{"compound": "ilmenite FeTiO3", "space_group": "R-3", "method": "MS2", "magnetization M [μB/atom]": 0.00}
{"compound": "monoclinic ZrO2", "space_group": "P21/c", "system": "Cl on O's site next to F on O's site", "method": "HSE", "(0/-2) defect level above the top of the valence band [eV]": 5.15, "(0/-2) defect level below the bottom of the conduction band [eV]": 0.05}
{"compound": "Hf6PdSe2", "space_group": "P-62m, No. 189", "method": "r²SCAN", "shortest Hf–Pd distance [angstrom]": 2.63, "shortest Hf–Se distance [angstrom]": 2.81}
{"compound": "YRhSn2", "space_group": "Cmcm, No. 63", "system": "recoil-free γ-ray resonance absorption by tin-119", "method": "r²SCAN", "tin isomer shift referenced to SnO2 or CaSnO3 [mm/s]": 1.81, "Sn quadrupole splitting [mm/s]": -1.26, "tin electric field gradient (V_zz) [×10²¹ V/m²]": 14.5, "EFG asymmetry parameter η at the Sn site": 0.57}
{"compound": "C22H12S4", "space_group": "C2/c, No. 15", "method": "r2SCAN+rVV10", "C 2p electron count per atom (filled states)": 3.1, "H 1s electron count per atom (filled states)": 0.7, "centroid of the occupied H 1s PDOS (E_VBM = 0) [eV]": -6.64, "S 3p electron count per atom (filled states)": 3.9, "centroid of the occupied S 3p PDOS (E_VBM = 0) [eV]": -4.23}
{"compound": "MnFe2Zn6", "space_group": "C2/m, No. 12", "method": "r²SCAN", "G-modulus [GPa]": 38.0, "modulus of elasticity in tension [GPa]": 102, "Poisson's ratio": 0.35, "mass per unit volume [g/cm3]": 7.69, "B [GPa]": 110, "universal anisotropy index (5G_V/G_R + K_V/K_R − 6)": 8.8}
{"compound": "Na3TiV2O6", "space_group": "C2/m, No. 12", "method": "r2SCAN+U", "ΔH_f [eV/atom]": -2.50}
{"compound": "C13H8Cl2O", "space_group": "C2/c, No. 15", "method": "r2SCAN+rVV10", "oxygen electric field gradient (V_zz) [×10²¹ V/m²]": -17.9, "EFG asymmetry parameter η at the O site": 0.24, "O quadrupolar coupling magnitude [MHz]": 11.1, "highest O NQR frequency [MHz]": 3.30, "chlorine electric field gradient (V_zz) [×10²¹ V/m²]": 34.9, "EFG asymmetry parameter η at the Cl site": 0.13}
{"compound": "AlNbO4", "space_group": "Cmmm, No. 65", "method": "r²SCAN", "theoretical E_g (direct) [eV]": 1.851}
{"compound": "PtIn4", "space_group": "Pm-3m, No. 221", "method": "GGA-PBEsol", "remark": "without LO-TO splitting", "top zone-centre optical mode [cm-1]": 243}
{"compound": "BiZnInS4", "space_group": "Imma, No. 74", "method": "r²SCAN", "remark": "without LO-TO splitting", "top zone-centre optical mode [cm-1]": 338}
{"compound": "zinc-blende ZnS", "space_group": "F-43m", "system": "P on S's site, in the growth that favours it most", "method": "r2SCAN with HSE06 band edges", "E_f(q = +3, E_F = E_VBM) [eV]": 1.52, "E_f(q = +2, E_F = E_VBM) [eV]": 1.04, "E_f(q = +1, E_F = E_VBM) [eV]": 1.12, "E_f(q = 0, E_F = E_VBM) [eV]": 1.31, "E_f(q = -1, E_F = E_VBM) [eV]": 2.33}
{"compound": "La5Y3O12", "space_group": "I212121, No. 24", "method": "r²SCAN", "ω_max [cm-1]": 568, "highest zone-center longitudinal optical phonon frequency [cm-1]": 568, "centroid of the phonon DOS [cm-1]": 276, "θ_D (from mean phonon frequency) [K]": 529, "largest phonon band gap [cm-1]": 54, "zero-point vibrational energy [meV atom⁻¹]": 51.3}
{"compound": "Ca2Ni3RhSi4", "space_group": "P-4m2", "method": "r²SCAN", "bare Drude plasma energy [eV]": 4.33, "lowest principal unscreened plasma frequency [eV]": 2.74, "energy of the lowest-lying plasmon [eV]": 16.99, "negative of the ratio of the real to the imaginary part of the permittivity at 633 nm": 0.39, "solar absorptance α_s (opaque) [%]": 38, "T_vis of a 10 nm film [%]": 33}
{"compound": "Pd3PtAg4", "space_group": "Immm, No. 71", "method": "r²SCAN", "ω_p [eV]": 6.19, "Fermi-surface rms average of v_F [×10⁵ m/s]": 7.18, "resistivity–mean free path product (ρλ) [×10⁻¹⁶ Ω m²]": 9.92, "lowest plasma frequency ω_p [eV]": 5.45, "largest principal plasma frequency [eV]": 6.87, "best-axis ρλ [×10⁻¹⁶ Ω m²]": 7.60}
{"compound": "AuAsSe4", "space_group": "P-1, No. 2", "method": "HSE", "theoretical E_g^dir [eV]": 1.76, "theoretical electronic band gap E_g with SOC included [eV]": 1.53, "theoretical smallest direct gap including spin–orbit coupling (SOC) [eV]": 1.78}
{"compound": "Fr2LiCeCl6", "space_group": "Fm-3m, No. 225", "method": "r2SCAN+U", "energy above the convex hull [meV atom⁻¹]": 0.0, "mass per unit volume [g/cm3]": 4.31}
{"compound": "KPbRhBr6", "space_group": "P-31c, No. 163", "method": "r2SCAN+rVV10", "volume [A^3/atom]": 32.8}
{"compound": "MgRuNbO6", "space_group": "P42nm, No. 102", "method": "r²SCAN", "avg. Bader vol. (Mg) [Å^3]": 4.6, "avg. Bader vol. (Ru) [Å^3]": 9.7, "avg. Bader vol. (Nb) [Å^3]": 9.0, "avg. Bader vol. (O) [Å^3]": 12.7}
{"compound": "Ca2FeAl2Si4BO16", "space_group": "P-1, No. 2", "method": "r2SCAN+U shifted to the HSE06 gap", "589 nm refractive index along an indicatrix axis inclined at 22° to a": 1.72, "principal refractive index at 589 nm approximately along b*": 1.74, "index of refraction at 589 nm for light polarized 10° from the c-axis": 1.76}
{"compound": "C10H6N4O5Zn", "space_group": "P-1, No. 2", "method": "r2SCAN+rVV10", "effective mass of holes at 6° to the b-axis [m0]": 3.7, "hole eff. mass (4° from a) [m0]": 14}
{"compound": "Sr2GeO4", "space_group": "P21/c, No. 14", "system": "V_O defect, on the 4e position, fractional coordinates 0.33, 0.75, 0.31", "method": "r2SCAN with HSE06 band edges", "number of singly occupied orbitals in the +2 charge state": 0.00, "number of singly occupied orbitals in the +1 charge state": 1, "number of singly occupied orbitals in the 0 charge state": 0.00}
{"compound": "glassy Ta0.91Hf0.09Ox", "method": "r2SCAN+rVV10", "remark": "a learned potential made the glass", "high-frequency relative permittivity (ε_∞)": 4.34, "static dielectric constant": 21.1}
{"compound": "C8H8CuN6O4", "space_group": "P21/c", "method": "HSE", "theoretical electronic band gap [eV]": 2.50}